Computed values

| formula | symmetry | theory | result |
|---|---|---|---|
| Ba2SrAg12 | Fmmm | MACE-MPA-0 (machine-learned potential) | volume of the conventional unit cell (Z = 4) 1528 Å³ |
| CuInSe2 | P-4m2 | DFT-LDA | volume of the unit cell 94.60 Å³; number of formula units Z 1; volume per atom 23.65 Å³ |
| HgCrF5 | C2/c | r2SCAN+U | unit-cell volume 393.4 Å³; number of atoms in the cell 28 |
| BaCaZnGa2GeO8 | Pc | r2SCAN meta-GGA | unit cell volume (28 atoms) 391.7 Å³ |